Computed values

Crystal; Space group; Method; Result; measured
CaIrSn2; Cmcm; r2SCAN meta-GGA; "pressure coefficient of the highest-frequency mode 5.0 cm-1/GPa; Gruneisen parameter of the highest phonon mode 2.02; minimum Grüneisen coefficient of vibrational modes with wavenumbers of at least 50 cm-1 0.8; K_0 82 GPa"; -
TbPd2Ge2; I4/mmm; r2SCAN meta-GGA; "pressure coefficient of the highest-frequency mode 4.7 cm-1/GPa; Gruneisen parameter of the highest phonon mode 2.17; minimum Grüneisen coefficient of vibrational modes with wavenumbers of at least 50 cm-1 1.81; K_0 123 GPa"; -
Hf5Sb3Zn; P63/mcm; r2SCAN meta-GGA; "pressure coefficient of the highest-frequency mode 2.4 cm-1/GPa; Gruneisen parameter of the highest phonon mode 1.46; minimum Grüneisen coefficient of vibrational modes with wavenumbers of at least 50 cm-1 1.0; K_0 129 GPa"; -
Zr3AlN; Cmcm; r2SCAN meta-GGA; "pressure coefficient of the highest-frequency mode 4.9 cm-1/GPa; Gruneisen parameter of the highest phonon mode 1.41; minimum Grüneisen coefficient of vibrational modes with wavenumbers of at least 50 cm-1 0.6; K_0 145 GPa"; -
PrBi2O4I; P4/mmm; r2SCAN meta-GGA; "pressure coefficient of the highest-frequency mode 4.7 cm-1/GPa; Gruneisen parameter of the highest phonon mode 0.57; minimum Grüneisen coefficient of vibrational modes with wavenumbers of at least 50 cm-1 0.38; K_0 62 GPa"; -
α-ZnC2O4·2H2O; -; r²SCAN+rVV10; "pressure coefficient of the highest-frequency mode -13.5 cm-1/GPa; Gruneisen parameter of the highest phonon mode -0.09; K_0 23 GPa"; -
sillimanite (Al2O5Si); Pnma; r2SCAN meta-GGA; "pressure coefficient of the highest-frequency mode 4.0 cm-1/GPa; Gruneisen parameter of the highest phonon mode 0.58; minimum Grüneisen coefficient of vibrational modes with wavenumbers of at least 50 cm-1 -1.24; K_0 169 GPa"; bulk modulus = 170.8 GPa (sillimanite, 298 K, adiabatic, isotropic average)
ordered Sc0.25Ga0.75N; Cm; r2SCAN meta-GGA; "pressure coefficient of the highest-frequency mode 4.2 cm-1/GPa; Gruneisen parameter of the highest phonon mode 1.07; minimum Grüneisen coefficient of vibrational modes with wavenumbers of at least 50 cm-1 -0.4; K_0 178 GPa"; -